AgHg2AlTe4 (space group I-42m)
functional: HSE06 with spin–orbit coupling
intrinsic Seebeck coefficient along the a axis at 600 K: -457 uV/K
intrinsic Seebeck coefficient along the a axis at 900 K: -301 uV/K
Seebeck coefficient S_c of the undoped material at 600 K: -416 uV/K
Seebeck coefficient S_c of the undoped material at 900 K: -268 uV/K